Simulation summary

According to r2SCAN+rVV10, Fr2NaCmCl6 in Fm-3m has a total magnetization of 7 μB per formula unit and a Js of 0.26 T.